When AuAlGeSe4 (space group #5) is calculated with r2SCAN, the volume of the unit cell (Z = 2) is 349.1 Å³.

We ran r2SCAN on HfIr (space group #63) and found that its volume of the unit cell (8 atoms) is 142.1 Å³.

When Ag9Cu3V4O16 (space group #1) is calculated with r2SCAN, the volume of the unit cell is 438.1 Å³, the number of atoms in the cell is 32 and the volume per atom is 13.69 Å³.

When MnPt2Zn (space group #123) is calculated with r2SCAN, the volume of the unit cell is 58.08 Å³ and the number of atoms in the cell is 4.

We ran PBEsol on In2BiS (space group #70) and found that its volume of the unit cell is 830.8 Å³, its number of atoms in the cell is 32 and its volume per atom is 25.96 Å³.

When lanthanum sesquisulfide (space group #70) is calculated with PBEsol, the volume of the unit cell is 2458 Å³ and the number of atoms in the cell is 80.

When RuRh (space group C2/m) is calculated with PBEsol, the volume of the unit cell (Z = 4) is 107.3 Å³.

We ran r2SCAN on SrP3 (space group C2/m) and found that its volume of the unit cell (16 atoms) is 356.1 Å³ and its volume per atom is 22.26 Å³.